YPtGa2Al4 in P4/mmm, No. 123 by DFT (r2SCAN) → electronic DOS at the Fermi energy 0.18 per eV per atom
Sr3MnTiO7 in I4mm, No. 107, temp. 600 K by r2SCAN+U → cubic anharmonicity of the forces at classical thermal amplitudes as a percentage of the harmonic term 20, percentage contribution of four-phonon processes to the scattering of heat-carrying phonons 15, percentage of lattice thermal conductivity from wave-like tunnelling 25
SrPtAs2 in P2/m by DFT (r2SCAN) → unscreened free-electron (Drude) plasma energy 2.40 eV, minimum unscreened plasma energy over polarizations 1.66 eV, lowest plasmon energy 11.89 eV, αs (opaque sample) 60 %, visible light transmission (VLT) through a 10 nm film 31 %, width of the hyperbolic region 0.00 eV
GdCmZr2O7 in Imma by DFT (r2SCAN) → energy above the ground-state hull 10 meV per atom, E_coh per atom 7.26 eV per atom, calculated density 7.74 g/cm3, net magnetisation 0.00 μB per formula unit, formation energy with SOC -3.695 eV per atom
HgS (mercury sulfide) in I-43m, No. 217 by r2SCAN+rVV10 → E(VB) − E(VB−1) 0.00 eV
CaCu4In in F-43m, No. 216, +1.5% [001] uniaxial strain by BLYP → lowest optical-branch frequency at the BZ center (negative for an imaginary mode) 90.96 1/cm
ScGaO3 in P6_3cm, No. 185, hole-type charge carriers by r2SCAN + spin-orbit coupling → maximum PF/τ at 300 K 35 ×10¹⁰ W/(m K² s), maximum PF/τ at 600 K 47 ×10¹⁰ W/(m K² s), maximum PF/τ at 900 K 47 ×10¹⁰ W/(m K² s)
In2CrBr8 in C2/m, No. 12 by r2SCAN+U+rVV10 → energy separation to the next valence band of the same spin 0.83 eV
AuAs2OF11 in P1, No. 1, middle pair by DFT (r2SCAN) → mean density of states in a window of roughly ±0.4 eV centred on EF 0.011 states/eV per atom
TiRhCuGa in F-43m, No. 216 by DFT (r2SCAN) → shear modulus 42.6 GPa, modulus of elasticity in tension 118 GPa, Poisson's ratio 0.39, calculated density 8.55 g/cm3, bulk modulus of elasticity 180 GPa, universal anisotropy factor AU 4.2
CuCN in P6mm, on the lattice of AuCN by PET-OMAD-S+D3(BJ) (machine-learned potential) (remark: doubtful: it relaxed to a cell whose proportions differ from the given one's by over 8%) → lowest optical-branch frequency at the BZ center (negative for an imaginary mode) 211.4 1/cm
Ag6W3O8(TeO3)4 in C2/c, No. 15, Te-on-W antisite, frac. coords [0.16, 0.31, 0.34], Wyckoff symbol 8f by r2SCAN with HSE06 band edges → (0/2-) transition level above the valence band 2.17 eV, (0/2-) transition level below the conduction band 1.72 eV
La2Rh4AuGe3 in P-4m2, No. 115 by DFT (r2SCAN) → reflectivity (450 nm) 49 %, reflectivity (550 nm) 51 %, reflectivity (633 nm) 52 %, reflectivity (650 nm) 52 %
amorphous Ge33Se67 by r2SCAN with HSE06's shift (remark: a learned potential made the glass) → real part of the refractive index at 1550 nm 2.484
Cr5B2P in I4/mcm, No. 140 by DFT (r2SCAN) → volume per atom 10.1 Å³/atom
non-crystalline 62.4HfO2·15.3Sc2O3·12.1Ta2O5·10.2MgO by r2SCAN+rVV10 (remark: a learned potential made the glass) → mass density (ρ) 7.699 g/cm3, modulus of elasticity in tension 130.022 GPa, ⟨CN_cation⟩ 6.144, mean bond length 2.083 Å, formation energy E_f -3.551 eV per atom
Fe2RhPt3 in Cmmm, No. 65 by DFT (r2SCAN) → dNN(Fe–Pt) 2.69 Å, dNN(Fe–Rh) 2.70 Å, shortest Pt–Pt bond length 2.70 Å
T2-MgAl2C2, B incorporated on the C sublattice by r2SCAN with HSE06 band edges → emission FWHM at 300 K for electron capture in charge state 0 0.40 eV
TiV15O24 in P1, No. 1 by r2SCAN+U → energy above the ground-state hull 6 meV per atom, calculated density 4.88 g/cm3
Mo2Rh2Pt5 in C2/m, (100) surface, 12.4 Å film by r2SCAN+SOC (remark: doubtful: it includes the strain energy of another functional's geometry) → surface energy per unit area 2.31 J/m²
Tb2MgGe2 in P4/mbm, No. 127 by hybrid DFT (HSE06) → conductivity-to-relaxation-time ratio (undoped, a direction, 300 K) 120 ×10¹⁸ per Ω m s, conductivity-to-relaxation-time ratio (undoped, a direction, 600 K) 120 ×10¹⁸ per Ω m s, conductivity-to-relaxation-time ratio (undoped, a direction, 900 K) 120 ×10¹⁸ per Ω m s, undoped conductivity σ along lattice vector c divided by scattering time τ at 300 K 240 ×10¹⁸ per Ω m s, undoped conductivity σ along lattice vector c divided by scattering time τ at 600 K 240 ×10¹⁸ per Ω m s, undoped conductivity σ along lattice vector c divided by scattering time τ at 900 K 240 ×10¹⁸ per Ω m s
In4Se3 in Pnnm, O on Se's site, site 4g at 0.35 0.1 0, in the growth that favours it most by r2SCAN+rVV10 with HSE06 band edges → formation energy for EF in the middle of the band gap 0.89 eV
TiNbGe in P-62m, No. 189 by DFT (r2SCAN) → ε2 at 3 eV excluding the intraband (Drude) term 14, ε2 at 5 eV excluding the intraband (Drude) term 9.7
orthorhombic InGaN2 (100) [wurtzite (11-20)] on top of rhombohedral LiRhO2 (0001) by r2SCAN+rVV10 → ideal work of separation (W_sep) 1.49 J/m², minimum distance across the interface d_min 1.92 Å, dipole potential step across the interface 2.18 eV
ScPd15Zn4 in P4/mmm, No. 123 by DFT (r2SCAN) → principal EFG component Vzz at the Sc site -0.31 ×10²¹ V/m², Sc-site field-gradient asymmetry parameter 0.00, Sc quadrupolar coupling constant CQ (absolute value) 1.63 MHz, highest pure quadrupole resonance frequency of scandium 0.348 MHz
Mg2ZnO3 in Cmc2_1, No. 36, O-site vacancy, Wyck. 4a, frac. coords. 0 0.33 0.89 by r2SCAN with HSE06 band edges (remark: further charges may be stable) → PL FWHM (300 K, hole capture, initial charge 0) 0.62 eV
face-centered cubic Ag (111) on top of cubic ErNiSb (110) by r2SCAN+rVV10 (remark: this method failed a lab check: work of separation) → ideal work of separation (W_sep) 1.84 J/m²
Nb3SeBr7 in P3m1, No. 156 by r2SCAN+rVV10 → E(VB) − E(VB−1) 0.00 eV
K3SnIrCl8 in Pmn2_1, No. 31 by r2SCAN+rVV10 → E_form -1.64 eV per atom
Ir3Zn5 in Cmmm, No. 65, (100) slab by DFT (r2SCAN) → surface energy per unit area 1.63 J/m²
ZrO2 in P42/nmc by DFT-PBEsol → average κL at 300 K 5.234 W m⁻¹ K⁻¹, basal-plane (⊥ c) lattice thermal conductivity at T = 300 K 5.799 W m⁻¹ K⁻¹, lattice thermal conductivity κL along c at 300 K 4.104 W m⁻¹ K⁻¹, average lattice thermal conductivity of the isotopically pure crystal at 300 K 5.251 W m⁻¹ K⁻¹ [lab value: thermal conductivity 2.5 W/(m K) (tetragonal, ceramic, 293 K, Y2O3-stabilised (Y-TZP)), thermal conductivity 2.3 W/(m K) (TZP ceramic)]
TiVO3 in R32, No. 155, neutral Ti-on-vanadium antisite, 40-atom simulation cell by DFT (r2SCAN) (remark: not the ground state) → average outward relaxation of the first-neighbor shell around the defect -0.028 Å, max. displacement of host atoms 0.050 Å